First-principles data

We ran r²SCANh on Sr24HfTi7O40 [I-4m2] and found that its crystal density is 4.95 g/cm^3 and its decomposition energy (negative if stable) is 89 meV/atom.
When orthorhombic nickel monogermanide is calculated with r²SCAN, the crystal density is 8.21 g/cm^3, the decomposition energy (negative if stable) is -38 meV/atom, the atomisation energy per atom is 4.52 eV atom⁻¹ and the density of states at the Fermi level is 0.29 per eV per atom.